Simulation summary

Within MACE-MPA-0 (machine-learned potential), monoclinic VZr4Ti3Si8 (space group Pm) is found to have a volume of the unit cell of 257.9 Å³ and a number of formula units Z of 1. monoclinic C8H14N2O5 (space group Cc) was studied in r2SCAN+rVV10, where its volume of the unit cell equals 966.3 Å³ and its number of atoms in the cell equals 116. cubic titanium difluoride (space group Fm-3m) was studied in GGA-PBEsol, where its volume of the unit cell equals 132.5 Å³ and its number of formula units Z equals 4. Within CHGNet 0.3.0 (machine-learned potential), tetragonal gallium(III) arsenide (space group P42/mnm) is found to have a volume of the unit cell of 199.7 Å³ and a number of formula units Z of 4. monoclinic Hf4Zr3IrSi8 (space group Pm) was studied in PET-OMat-S (machine-learned potential), where its volume of the unit cell equals 271.0 Å³ and its number of atoms in the cell equals 16. HgCd4S5 (space group R3m) was studied in r2SCAN meta-GGA, where its volume of the unit cell (hexagonal axes) equals 765.3 Å³ and its number of formula units Z equals 3. Within r2SCAN meta-GGA, monoclinic Ho2MgTiO6 (space group P21/c) is found to have a volume of the unit cell (20 atoms) of 222.6 Å³ and a volume per atom of 11.13 Å³. tetragonal Rb3Eu2H7 (space group I4/mmm) was studied in GGA-PBE, where its volume of the unit cell (Z = 2) equals 543.1 Å³. tetragonal YCo3Si (space group P4mm) was studied in r2SCAN meta-GGA, where its volume of the unit cell (Z = 1) equals 75.00 Å³. Kurrol's salt (sodium metaphosphate) (space group P21/c) was studied in r2SCAN meta-GGA, where its volume of the unit cell equals 512.4 Å³ and its number of atoms in the cell equals 40. Within rev-vdW-DF2, Cs2AgBiCl6 double perovskite (space group Fm-3m) is found to have a volume of the unit cell (40 atoms) of 1273 Å³. Within vdW-DF3-opt1, tetragonal Ba2AuSb (space group P4/mmm) is found to have a volume of the unit cell of 134.4 Å³ and a number of atoms in the cell of 4. Within PET-OMat-S (machine-learned potential), tetragonal YCo2Si2 (space group I4/mmm) is found to have a volume of the unit cell (10 atoms) of 146.4 Å³. Ge3Si5 (space group Amm2) was studied in SevenNet-0 (machine-learned potential), where its volume of the unit cell (16 atoms) equals 343.7 Å³. Within PET-OMat-S (machine-learned potential), tetragonal LaRuCuB2 (space group I-4m2) is found to have a volume of the unit cell of 146.5 Å³ and a number of atoms in the cell of 10. Within r2SCAN meta-GGA, orthorhombic Rb6Si10O23 (space group Amm2) is found to have a volume of the unit cell of 1228 Å³ and a number of formula units Z of 2. MgNi3Zn2 (space group P4/mmm) was studied in r2SCAN meta-GGA, where its volume of the unit cell equals 73.56 Å³, its number of atoms in the cell equals 6 and its volume per atom equals 12.26 Å³. Within r2SCAN+U, tetragonal iron(II) molybdate (space group P-421m) is found to have a volume of the unit cell (12 atoms) of 130.7 Å³. orthorhombic TiMn2B4 (space group Immm) was studied in r2SCAN meta-GGA, where its volume of the unit cell equals 119.1 Å³ and its number of atoms in the cell equals 14. B2NAs (space group P-4m2) was studied in DFT-LDA, where its volume of the unit cell (4 atoms) equals 37.25 Å³ and its volume per atom equals 9.313 Å³. orthorhombic SrNb8O14 (space group Pbam) was studied in GGA-PBEsol, where its volume of the unit cell (46 atoms) equals 556.6 Å³. Within r2SCAN+rVV10, trigonal Mg2AlC (space group P-3m1) is found to have a volume of the unit cell of 129.7 Å³ and a number of atoms in the cell of 8. orthorhombic Nb3V (space group Cmcm) was studied in GGA-PBEsol, where its volume of the unit cell (Z = 4) equals 262.3 Å³. VS2 (space group P63mc) was studied in rVV10, where its volume of the unit cell equals 107.1 Å³ and its number of formula units Z equals 2.